Compound  Symmetry  Theory  Result
cubic NiPtCuGa  F-43m  DFT-r2SCAN  closest Ni–Cu contact distance 2.55 Å; closest Pt–Cu contact distance 2.55 Å; closest Pt–Ga contact distance 2.55 Å
tetragonal Hf4NbC5  I4/m  DFT-r2SCAN  closest Nb–C contact distance 2.27 Å; closest Hf–C contact distance 2.30 Å
monoclinic Ta10Nb  C2/m  DFT-r2SCAN  closest Ta–Nb contact distance 2.85 Å; shortest Ta–Ta bond length 2.85 Å
hexagonal Ni5Al  P-62m  DFT-r2SCAN  shortest Ni–Ni bond length 2.46 Å; closest Ni–Al contact distance 2.49 Å
tetragonal SrAl2Cl8  I41/acd  r2SCAN+rVV10  closest Al–Cl contact distance 2.14 Å; closest Sr–Cl contact distance 3.00 Å
Y5HfRh6  Immm  DFT-r2SCAN  closest Hf–Rh contact distance 2.80 Å; closest Y–Rh contact distance 2.88 Å
rhombohedral Cs2UTa3O12  R-3m  DFT-r2SCAN  closest Ta–O contact distance 1.96 Å; closest U–O contact distance 2.06 Å; closest Cs–O contact distance 3.27 Å
monoclinic RbCu2I2Br  P21/m  r2SCAN+rVV10  closest Cu–Br contact distance 2.49 Å; closest Cu–I contact distance 2.62 Å; closest Rb–Br contact distance 3.49 Å
NiZnGa  Amm2  DFT-r2SCAN  closest Ni–Ga contact distance 2.43 Å; closest Ni–Zn contact distance 2.43 Å
monoclinic BaBSe3  C2/m  r2SCAN+rVV10  closest B–Se contact distance 1.90 Å; closest Ba–Se contact distance 3.23 Å
La2AgSbS5  Cmc21  DFT-r2SCAN  closest Ag–S contact distance 2.49 Å; closest Sb–S contact distance 2.58 Å; closest La–S contact distance 2.94 Å
kroehnkite Na2Cu(SO4)2·2H2O  -  r2SCAN+U  closest H–O contact distance 0.99 Å; closest S–O contact distance 1.47 Å; closest Cu–O contact distance 1.94 Å; closest Na–O contact distance 2.38 Å
monoclinic Rb3Sc2NpS6  C2/m  r2SCAN+rVV10  closest Sc–S contact distance 2.63 Å; closest Np–S contact distance 2.79 Å; closest Rb–S contact distance 3.20 Å
YZrGa4  I-4m2  DFT-r2SCAN  shortest Ga–Ga bond length 2.32 Å; closest Zr–Ga contact distance 3.07 Å; closest Y–Ga contact distance 3.09 Å
SrMg3Cu2  P6/mmm  DFT-r2SCAN  closest Mg–Cu contact distance 2.74 Å; closest Sr–Cu contact distance 3.46 Å
Au2Br3Cl  P-1  r2SCAN+rVV10  closest Au–Cl contact distance 2.29 Å; closest Au–Br contact distance 2.40 Å
ErWC2  Pnma  DFT-r2SCAN  closest W–C contact distance 2.01 Å; closest Er–C contact distance 2.43 Å
monoclinic NiCu2  Cm  DFT-r2SCAN  shortest Ni–Ni bond length 2.44 Å; shortest Cu–Cu bond length 2.48 Å
triclinic LiTl2CmCl6  P-1  r2SCAN+rVV10  closest Li–Cl contact distance 2.50 Å; minimum Cm–Cl interatomic distance 2.68 Å; closest Tl–Cl contact distance 3.18 Å
tetragonal Ti4MnIr  P4/mmm  DFT-r2SCAN  closest Ti–Mn contact distance 2.61 Å; closest Ti–Ir contact distance 2.68 Å
tetragonal UCoAs2  P4/nmm  DFT-r2SCAN  closest Co–As contact distance 2.41 Å; shortest As–As bond length 2.84 Å; closest U–As contact distance 2.98 Å
orthorhombic LiSr2PtN2  Pmmm  DFT-r2SCAN  closest Pt–N contact distance 1.90 Å; closest Li–N contact distance 2.01 Å; closest Sr–N contact distance 2.61 Å
hexagonal YRuSn  P-62m  DFT-r2SCAN  closest Ru–Sn contact distance 2.75 Å; closest Y–Ru contact distance 2.99 Å
monoclinic Cr2VTe4  C2/m  DFT-r2SCAN  closest Cr–Te contact distance 2.71 Å; closest V–Te contact distance 2.79 Å
tetragonal Fr2KNbTe4  I-42m  r2SCAN+rVV10  closest Nb–Te contact distance 2.63 Å; closest K–Te contact distance 3.43 Å; closest Fr–Te contact distance 3.79 Å
La12ScAl3  P4/mmm  DFT-r2SCAN  closest La–Al contact distance 3.52 Å; shortest La–La bond length 3.53 Å; closest La–Sc contact distance 3.55 Å
orthorhombic TaNb2Rh  Ama2  DFT-r2SCAN  shortest Nb–Nb bond length 2.56 Å; closest Ta–Nb contact distance 2.57 Å; closest Ta–Rh contact distance 2.86 Å
hexagonal Mo2GaB  P63/mmc  DFT-r2SCAN  closest Mo–B contact distance 2.17 Å; closest Mo–Ga contact distance 2.69 Å
orthorhombic LaCu2Sb2  Cmcm  DFT-r2SCAN  shortest Cu–Cu bond length 2.50 Å; closest Cu–Sb contact distance 2.65 Å; shortest Sb–Sb bond length 3.09 Å; closest La–Sb contact distance 3.29 Å
orthorhombic Y2PdSi3  Fmmm  DFT-r2SCAN  closest Pd–Si contact distance 2.34 Å; shortest Si–Si bond length 2.34 Å; closest Y–Si contact distance 3.07 Å; closest Y–Pd contact distance 3.11 Å
tetragonal Sr2CoN2  I4/mmm  DFT-r2SCAN  closest Co–N contact distance 1.77 Å; closest Sr–N contact distance 2.63 Å
tetragonal Nb2NiIr  P4/mmm  DFT-r2SCAN  closest Nb–Ir contact distance 2.76 Å; closest Nb–Ni contact distance 2.76 Å